Calculated properties

| Compound | Symmetry | System | Method | Remark | Result |
|---|---|---|---|---|---|
| Na2Li4AcScP4 | C2/m | - | r2SCAN+rVV10 | doubtful | electron effective mass m* 0.55 mₑ |
| K3In(IO3)6 | P-1 | - | r2SCAN | - | B/G ratio 1.41; longitudinal sound velocity 3.59 km s⁻¹; transverse elastic wave velocity v_t 2.17 km s⁻¹; v_m 2.40 km s⁻¹; θ_Debye 279 K; κ_L,min 0.67 W/mK |
| R-3m YOF(0001) on P4/nmm BiOBr(001) | - | - | r2SCAN+rVV10 with HSE06 band edges | - | valence band offset E_v(film) − E_v(substrate) 0.54 eV |
| Pb6ZnS2Se5 | R3m | - | PBEsol | - | volume 33.2 Å3/atom |
| uzonite (As4S5) | - | H interstitial (H_i) | the study of a defect (r2SCAN+rVV10, against HSE06's band edges) | - | defect formation energy at mid-gap under the most favorable growth conditions 1.32 eV |
| Sr2Au15Sb2 | R-3m | - | r2SCAN | - | first-neighbor distance r(Au–Au) 2.79 Å; first-neighbor distance r(Sb–Sb) 2.87 Å; shortest Sr–Au distance 3.30 Å |
| C28H12F4N4O2S2 | P-1 | at 2 GPa | HSE06+D3 | - | calculated E_gap 0.77 eV |
| orthorhombic Bi2Se3 | Pnma | - | r2SCAN+rVV10 | - | mean Bi on-site force constant 86 N/m; mean Se on-site force constant 82 N/m |
| Ti4Rh4SnSb3 | P-43m | - | r2SCAN | - | theoretical density 7.90 g/cm^3; E_hull (compound itself excluded from the hull) 20 meV atom⁻¹; cohesive energy (E_coh) 5.14 eV/atom; D(E_F) 0.67 per eV per atom |
| MgBe7Si8P16(112) | P-4 | - | r2SCAN | - | surface energy 1.16 J/m2 |
| BaSr3Co2Pd2N2 | Fmmm | - | LDA | - | D(E) averaged from about 0.2 eV below to about 0.2 eV above E_F 0.425 states/eV per atom |
| Rb3BiSc2Se6 | C2/m | - | r2SCAN+rVV10 | - | E(VB) − E(VB−1) 0.16 eV |
| Zr2Ni4GaSb | P-3m1 | - | r2SCAN | - | ΔH_f -0.60 eV/atom |
| CuCrZrS4 | Imma | (001) surface, ending in Cu over Cr2S4, from the bulk band edges | r2SCAN | - | conduction band minimum below the vacuum level 5.14 eV |
| Ag2SiTe3 | Cc | - | r2SCAN+rVV10 shifted to the HSE06 gap | - | long-wavelength index of refraction 3.18; ε_∞ 10.1; n(589 nm) 3.44; birefringence in the long-wavelength limit 0.163; birefringence at 589 nm 0.262; direct absorption onset at α = 1 μm⁻¹ 1.23 eV |
| Ni6Zn2Ge | P-62m | - | r2SCAN | - | worst-axis resistivity scaling figure of merit ρ_0 × λ 11.2 ×10⁻¹⁶ Ω m² |
| Fe2Co4NiPd3 | P1 | - | PET-OMat-S (machine-learned potential) | - | bulk elastic modulus 155 GPa |
| SrNiRu2O8 | C2/m | - | r2SCAN+U | - | largest sphere-integrated spin magnetic moment 1.58 μB |
| MgCoGa | Pmmm | - | r2SCAN | - | net magnetic moment μ 0.00 μB per atom |
| Ga2PN | P4/mmm | - | PBEsol | - | D(E) averaged from about 0.4 eV below to about 0.4 eV above E_F 0.390 states/eV per atom |
| LaZr9O20 | P1 | - | r2SCAN | - | E above hull 80 meV atom⁻¹; cohesive energy (E_coh) 7.34 eV/atom; theoretical density 5.97 g/cm^3 |
| ZrS | - | slab cut parallel to the (100) plane, about 9 Å thick, with O for the outermost S | HSE06 | - | electron work function 3.14 eV |
| EuZn2Ge2 | P4/nmm | - | r2SCAN | - | bare plasma frequency ω_pl 4.01 eV; root-mean-square Fermi velocity 6.50 ×10⁵ m/s; product of resistivity and mean free path 22.4 ×10⁻¹⁶ Ω m²; minimum plasma frequency 0.87 eV; ħω_p (max) 4.87 eV; ρλ product along the best axis 15.3 ×10⁻¹⁶ Ω m² |
| Sr3In2O6 | I4/mmm | - | r2SCAN | has imaginary modes | ε_∞ 3.91; index of refraction (n) 1.98; double refraction 0.071; below-gap reflectance 0.108; clamped-ion polarisability 20.3 Å³ per formula unit; frequency of the highest polar LO mode 679 1/cm |